Calculations on O6 Pb1 Zr2 (P2$_1$/c) with r2SCAN yield a total magnetic moment per formula unit of 0.00 μB. With r2SCAN, we obtain for Mn$_2$N (dimanganese nitride) (C2/m) a net magnetic moment of 0.00 μB per formula unit. Calculations on TiBiLa2O6 (R3) with PBE (remark: another spin order may be lower) yield a total magnetic moment of 1.00 μB/formula unit. With LDA, we obtain for Co2 Sb2 Zr1 (I4/mmm) (remark: another spin order may be lower) a total spin moment of 1.21 μB per formula unit. Calculations on Li5Fe7O12 (C2) with r2SCAN+U yield a net magnetic moment of 13.00 μB per formula unit. With r2SCAN+U, we obtain for Fe1 O6 Pt1 Sr2 (C2/m) a total magnetic moment per formula unit of 0.99 μB. With PBEsol, we obtain for Mn3CuZn4 (Cmmm) (remark: another spin order may be lower) a total spin moment per formula unit of 8.21 μB. Calculations on Cd1 Mg4 Se5 (P3m1) with r2SCAN+rVV10 yield a total spin moment per formula unit of 0.00 μB. Calculations on Al1 Co2 Mn1 (Fm$\bar{3}$m) with r2SCAN yield a magnetic moment per formula unit of 4.19 μB. Calculations on Al1 Rb1 Si2 Te6 (P1) with r2SCAN+rVV10 yield a net moment per formula unit of 0.00 μB. With r2SCAN, we obtain for Ba1 Ge6 In2 (P2/m) a magnetic moment per formula unit of 0.00 μB. Calculations on Mn1 Pd8 Zn2 (Immm) with r2SCAN yield a total magnetic moment per formula unit of 4.8 μB. Calculations on Fe2 O9 Sr3 Ti1 (P4/mmm) with LDA yield a total magnetic moment of 6.56 μB per formula unit. Calculations on Fe1 Ni1 Rh1 (I4mm) with LDA (VWN) yield a net magnetic moment of 2.99 μB per formula unit. With PBE+U, we obtain for Mn1 Na8 O6 (P6$_3$cm) (remark: another spin order may be lower) a magnetic moment per formula unit of 3.0 μB. Calculations on dolomite-type BaTi(BO3)2 (R-3) with r2SCAN+U yield a total magnetic moment per formula unit of 0.00 μB. Calculations on Mn4Pd8MgZnBi2 (C2/m) with HSE06 (remark: another spin order may be lower) yield a net magnetic moment of 18.92 μB per formula unit. Calculations on Cl12 La7 Zn1 (R$\bar{3}$) with r2SCAN+rVV10 yield a magnetic moment of 0.00 μB/formula unit. Calculations on As2 Ba1 Ir1 Mn1 (I$\bar{4}$m2) with optB86b-vdW+SOC (remark: not the ground state) yield a total spin moment per formula unit of 2.56 μB. Calculations on Fe2 Ge2 Y1 (I4/mmm) with HSE06 yield a net magnetic moment of 5.59 μB/formula unit. With r2SCAN+rVV10, we obtain for Ba2 Nb1 O4 (I4/mmm) a magnetic moment per formula unit of 0.00 μB. With PBE, we obtain for ThNi (I41/amd) a total magnetic moment of 0.00 μB/formula unit. Calculations on Ho4 Sb3 (I4/mmm) with PBEsol (remark: 4f moments left out) yield a magnetic moment of 0.00 μB per formula unit. Calculations on Ba7 Ga1 O48 Ta16 (Cm) with B3LYP (remark: the magnetic order is undecided) yield a total magnetic moment per formula unit of 1.00 μB. With r2SCAN, we obtain for Ge1 Mg1 O3 Zn1 (P$\bar{1}$) a total spin moment of 0.00 μB/formula unit. With r2SCAN, we obtain for MgCdCr4Se8 (F-43m) a total spin moment of 12.00 μB per formula unit. With r2SCANh, we obtain for Be1 Ge1 Na2 O4 (I$\bar{4}$) a total magnetic moment per formula unit of 0.00 μB. With MS-PBEl, we obtain for Au1 Fe2 Nb3 (P4/mmm) (remark: another spin order may be lower) a net magnetic moment of 1.62 μB per formula unit. With r2SCAN, we obtain for Fe2 Ni1 O18 V6 (P$\bar{1}$) (remark: another spin order may be lower) a total magnetic moment of 10.0 μB/formula unit. With mBEEF, we obtain for Fe3 Ni5 (P4/mmm) (remark: another spin order may be lower) a total magnetic moment per formula unit of 11.86 μB. Calculations on Cs1 F4 H2 K1 Mg2 (I4/mmm) with r2SCAN+rVV10 yield a total magnetic moment of 0.00 μB per formula unit. With LDA, we obtain for half-Heusler ErNiBi (remark: other calculations of this phase find no net moment) a net magnetic moment of 2.74 μB per formula unit.